Computed values

## BiCuSBr2 (Cmcm)
r2SCAN+rVV10 results
mass density: 6.58 g/cm^3
energy relative to competing phases: 60 meV per atom
E_coh: 3.07 eV per atom

## orthorhombic tungsten oxytrichloride (Imm2, #44)
r2SCAN+rVV10 results
mass density: 4.54 g/cm^3
energy relative to competing phases: 6 meV per atom
E_coh: 4.51 eV per atom

## Fr2PoI4Br2 (I4/mmm)
r2SCAN+rVV10 results
mass density: 5.62 g/cm^3
energy relative to competing phases: 8 meV per atom

## MgV8O9 (C2/m)
r2SCAN results
mass density: 5.41 g/cm^3
E_coh: 5.88 eV per atom

## triclinic Zr(OH)₂F₂·5H₂O (P1̄, #2)
r2SCAN+rVV10 results
mass density: 2.33 g/cm^3
energy relative to competing phases: 14 meV per atom
E_coh: 4.12 eV per atom

## orthorhombic Co₃Mn₃B₂ (Amm2, #38)
r2SCAN results
mass density: 7.46 g/cm^3
E_coh: 4.81 eV per atom
electronic DOS g(EF): 0.36 per eV per atom

## triclinic LiFeAsO₅H (P1̄, #2)
r2SCAN+U+rVV10 results
mass density: 3.93 g/cm^3
energy relative to competing phases: -15 meV per atom

## tetragonal ordered Mg₀.₅Zn₀.₅Pd (P4/mmm, #123)
PBEsol results
mass density: 8.70 g/cm^3
electronic DOS g(EF): 0.23 per eV per atom

## monoclinic strontium manganite (C2/c, #15)
r2SCAN+U results
mass density: 5.07 g/cm^3
energy relative to competing phases: 45 meV per atom

## tetragonal ZrScSb (I4/mmm, #139)
r2SCAN results
mass density: 6.19 g/cm^3
E_coh: 4.92 eV per atom
electronic DOS g(EF): 1.08 per eV per atom

## orthorhombic W₂HgSe₄ (Pmm2, #25)
r2SCAN+rVV10 results
mass density: 8.31 g/cm^3
E_coh: 4.49 eV per atom

## orthorhombic AgLaGeS₄ (Ama2, #40)
r2SCAN+rVV10 results
mass density: 4.66 g/cm^3
energy relative to competing phases: 8 meV per atom
E_coh: 4.55 eV per atom